{"compound": "Ta₂Ti₄C₃N₃", "space_group": "#156", "method": "r²SCAN", "average DOS within approximately ±0.4 eV of the Fermi level [states/eV per atom]": 0.319}
{"compound": "SrSnS₃", "space_group": "#167", "method": "GGA-PBEsol", "mean atomic volume [Å³/atom]": 24}